compound & space group & method & bulk modulus K [GPa] \\
\hline
CEr₂N₂O₂ & No. 164 & r²SCAN & 140 \\
BiGeTe₂ & No. 166 & HISS & 55 \\